La2WO6 [P212121]
functional: r²SCAN
hull distance: 0.0 meV atom⁻¹
cohesive energy (E$_{coh}$): 6.93 eV per atom
ρ$_{calc}$: 6.92 g/cm^3
energy of formation including the spin-orbit interaction: -3.268 eV per atom
measured: La2WO6 (phase not stated): formation enthalpy = -2807 kJ/mol

BiClF$_2$ [Cmcm]
functional: r2SCAN+rVV10
hull distance: 14 meV atom⁻¹
cohesive energy (E$_{coh}$): 3.58 eV per atom
ρ$_{calc}$: 6.91 g/cm^3
energy of formation including the spin-orbit interaction: -2.034 eV per atom

Cu$_2$NiGeO$_4$ [P2/m]
functional: r2SCAN+U
hull distance: 6 meV atom⁻¹
ρ$_{calc}$: 6.21 g/cm^3

CsTl2AcI6 [R3]
functional: r2SCAN+rVV10
hull distance: 81 meV atom⁻¹
cohesive energy (E$_{coh}$): 3.12 eV per atom
ρ$_{calc}$: 4.98 g/cm^3
energy of formation including the spin-orbit interaction: -1.275 eV per atom